## Ir4Co3Ru2 (space group Imm2)
PBEsol+DMFT results
electronic heat capacity coefficient γ: 29.313 mJ/(mol K²)

## TaNb2Mo3 (space group P2/m), -1.5% biaxial strain in the (001) plane
PBEsol+DMFT results
electronic heat capacity coefficient γ: 9.402 mJ/(mol K²)

## cobalt(0001) (Co) (space group P6/mmm, hexagonal), 4.0 Å thick
PBEsol+DMFT results
electronic heat capacity coefficient γ: 12.25 mJ/(mol K²)

## Ga1 Ti6 Zn1 (space group Pm-3, cubic)
PBEsol+DMFT results
electronic heat capacity coefficient γ: 10.912 mJ/(mol K²)